[r²SCAN] Pd8Sb3(s): volumetric change from elements to compound = -14.08 %, energy of formation ΔEf = -488.7 kJ/mol, decomposition energy (compound minus competing phases) = -7.7 kJ/mol, Young's modulus (Y) = 98.000 GPa, bulk modulus = 145.7 GPa, elastic shear modulus = 35.3 GPa